Within r²SCAN, TaLa2KO6 [C2/m, No. 12] is found to have a u_rms(Ta) along a at 298 K of 0.065 Å, a root-mean-square displacement of tantalum atoms along b at 298 K of 0.065 Å, a u_rms,∥c(Ta, 298 K) of 0.062 Å, a u_rms(O) along a at 298 K of 0.088 Å, a root-mean-square displacement of oxygen atoms along b at 298 K of 0.089 Å and a u_rms,∥c(O, 298 K) of 0.095 Å.
NbLa2RbO6 [C2/m, No. 12] was studied in r²SCAN, where its u_rms(Nb) along a at 298 K equals 0.067 Å, its root-mean-square displacement of niobium atoms along b at 298 K equals 0.066 Å, its u_rms,∥c(Nb, 298 K) equals 0.065 Å, its u_rms(O) along a at 298 K equals 0.090 Å, its root-mean-square displacement of oxygen atoms along b at 298 K equals 0.088 Å and its u_rms,∥c(O, 298 K) equals 0.098 Å.